Computed values

Crystal	Space group	Functional	Unit cell volume (hexagonal axes, 30 atoms) [Å³]
rhombohedral SrGaB2O6	R-3	HSE	341.6